{"formula": "Ni2B", "sg": "Pnma", "xc": "r2SCAN+rVV10", "unit cell volume (Z = 4) [Å³]": 103.2}
{"formula": "CoNiSn4", "sg": "P4/nmm", "xc": "MACE-MPA-0 (machine-learned potential)", "volume of the unit cell (12 atoms) [Å³]": 242.4, "volume per atom [Å³]": 20.20}
{"formula": "K2NaBi", "sg": "F-43m", "xc": "DFT-r2SCAN", "unit cell volume [Å³]": 558.0, "number of formula units Z": 4}
{"formula": "Cu2CdO4", "sg": "I41/amd", "xc": "r2SCAN+U", "unit cell volume (Z = 4) [Å³]": 341.6}
{"formula": "kesterite-type Cu2ZnGeTe4", "xc": "AM05", "volume of the unit cell [Å³]": 429.2, "number of atoms in the cell": 16, "volume per atom [Å³]": 26.83}
{"formula": "Ga2Al2NP3", "sg": "Fmm2", "xc": "PET-MAD-S 1.6 (machine-learned potential)", "unit cell volume [Å³]": 560.0, "number of atoms in the cell": 32}
{"formula": "K3Ce2ThS6", "sg": "C2/m", "xc": "r2SCAN+rVV10", "cell volume V (24 atoms) [Å³]": 661.9}
{"formula": "TiVPd8", "sg": "P4/m", "xc": "DFT-PBEsol", "unit cell volume [Å³]": 143.5, "number of atoms in the cell": 10, "volume per atom [Å³]": 14.35}